Calculations on monoclinic Ni2Co2Si3Ge (#6) with MACE-MPA-0 (machine-learned potential) yield a volume of the unit cell of 97.47 Å³ and a number of formula units Z of 1.
With PET-MAD-S 1.6 (machine-learned potential), we obtain for tetragonal Li2O (#136) a volume of the unit cell (6 atoms) of 56.10 Å³.
Calculations on orthorhombic Al5IrNiCo2Ru (#38) with r2SCAN+rVV10 yield a volume of the unit cell of 244.6 Å³, a number of formula units Z of 2 and a volume per atom of 12.23 Å³.
With PBEsol, we obtain for KCuH3 (I4/mmm) a volume of the unit cell of 224.6 Å³, a number of formula units Z of 4 and a volume per atom of 11.23 Å³.
Calculations on tetragonal Na3SbS4 (#114) with r2SCANh yield a volume of the unit cell (Z = 2) of 372.6 Å³.
With PBE, we obtain for monoclinic Al2Si4O11 (#12) a volume of the unit cell of 506.3 Å³ and a number of atoms in the cell of 34.
With HSE12, we obtain for cubic SrBaGe (#216) a volume of the unit cell (12 atoms) of 488.2 Å³ and a volume per atom of 40.68 Å³.
With r²SCAN, we obtain for Ta3Ni4 (I4/mmm) a volume of the unit cell (Z = 2) of 191.4 Å³ and a volume per atom of 13.67 Å³.
Calculations on rhombohedral IrCu2Ba2O6 (#166) with r²SCAN yield a volume of the unit cell (hexagonal axes) of 467.9 Å³, a number of atoms in the cell of 33 and a volume per atom of 14.18 Å³.
With PBE, we obtain for cubic VSrO3 (#221) a volume of the unit cell (Z = 1) of 57.47 Å³ and a volume per atom of 11.49 Å³.
With r2SCAN+U, we obtain for monoclinic NbTiO4 (#8) a volume of the unit cell (36 atoms) of 404.3 Å³.
Calculations on CuInCrTe3 (P21/m) with r2SCAN+rVV10 yield a volume of the unit cell of 303.8 Å³, a number of atoms in the cell of 12 and a volume per atom of 25.32 Å³.
Calculations on monoclinic Bi2SrBaO2Se3 (#8) with r²SCAN yield a volume of the unit cell of 466.7 Å³, a number of atoms in the cell of 18 and a volume per atom of 25.93 Å³.
With r2SCAN+rVV10, we obtain for monoclinic Hf3C2O (#12) a volume of the unit cell (24 atoms) of 292.6 Å³.
With PBEsol, we obtain for orthorhombic Re2ScSiC (#63) a volume of the unit cell (20 atoms) of 295.3 Å³ and a volume per atom of 14.76 Å³.
With SevenNet-l3i5 (machine-learned potential), we obtain for tetragonal PbZrSr2O6 (#123) a volume of the unit cell (10 atoms) of 152.4 Å³ and a volume per atom of 15.24 Å³.
Calculations on Sr12Au6Sn (Im-3) with r²SCAN yield a volume of the unit cell of 1357 Å³, a number of formula units Z of 2 and a volume per atom of 35.72 Å³.
With HSEsol, we obtain for monoclinic Ca3SrS4 (#12) a volume of the unit cell of 376.3 Å³ and a number of atoms in the cell of 16.
Calculations on orthorhombic MnMg2LaN4 (#31) with r²SCAN yield a volume of the unit cell of 220.2 Å³ and a number of atoms in the cell of 16.
With PBEsol, we obtain for HfMnGe (P-62m) a volume of the unit cell (9 atoms) of 139.4 Å³.
With PBEsol+D3(BJ), we obtain for rhombohedral SiSbSe3 (#148) a volume of the unit cell (hexagonal axes) of 720.2 Å³ and a number of formula units Z of 6.
With PBEsol, we obtain for tetragonal Zn3Cd2Se5 (#119) a volume of the unit cell of 490.7 Å³, a number of atoms in the cell of 20 and a volume per atom of 24.54 Å³.
With TM, we obtain for cubic Pt3PdGe8 (#221) a volume of the unit cell (12 atoms) of 213.3 Å³.
Calculations on Th3Si2 (P4/mbm) with PBEsol yield a volume of the unit cell of 247.1 Å³ and a number of atoms in the cell of 10.